Computed values

AlB3P2As2 (P3m1, no. 156) / MACE-MPA-0 (machine-learned potential) (remark: doubtful: it relaxed to a cell whose proportions differ from the given one's by over 8%) / unit cell volume (Z = 1): 115.6 Å³ / volume per atom: 14.45 Å³